DFT (LDA) gives AlBAs2 [P-4m2, no. 115] (remark: doubtful: it includes the strain energy of another functional's geometry) a mixing enthalpy with respect to F-43m AlAs and F-43m BAs of 222.8 meV per atom.